Compound  Space group  Theory  Result
RbLuBeF₆  P2₁/m  r²SCAN  unit cell volume (Z = 2) 239.6 Å³; volume per atom 13.31 Å³
Ba2LaPt  P4/nmm  r²SCAN  unit cell volume 368.0 Å³; number of formula units Z 2; volume per atom 46.00 Å³
CoCu  P-6m2  GGA-PBE  cell volume V 23.06 Å³; number of atoms in the cell 2; volume per atom 11.53 Å³
Zn₅Se₂Te₃  I4̄m2  PBEsol+D3(BJ)  conventional cell volume 495.5 Å³; number of formula units Z 2
Ba₄Zn  I4/m  HSEsol  volume of the unit cell (Z = 2) 492.1 Å³
C₃H₅NS₂  P1̄  r2SCAN+rVV10  volume of the conventional unit cell (Z = 2) 237.6 Å³
CsCl-type KI  -  r²SCAN  unit cell volume (2 atoms) 79.10 Å³
Zr3NbSi2  Cmcm  BEEF-vdW  unit-cell volume (24 atoms) 444.7 Å³; volume per atom 18.53 Å³
Rb₃VSe₄  I4̄2m  GGA-PBE  unit cell volume 719.7 Å³; number of atoms in the cell 16; volume per atom 44.98 Å³
CdGaAsSe  R3m  HSE12  volume of the unit cell (hexagonal axes) 305.1 Å³; number of formula units Z 3
AlPO₄  Cc  r²SCAN  cell volume V (Z = 4) 376.6 Å³
AuCu₃In₂  P6̄m2  MACE-MPA-0 (machine-learned potential)  unit cell volume (6 atoms) 102.2 Å³